DFT results

| formula | method | remark | p-type Schottky barrier [eV] |
|---|---|---|---|
| amorphous Al₂O₃ covered by crystalline Zr₃TiN₄, with 7 interfacial O atoms per nm² | r2SCAN with HSE06 band edges | a learned potential made the glass; doubtful | 3.103 |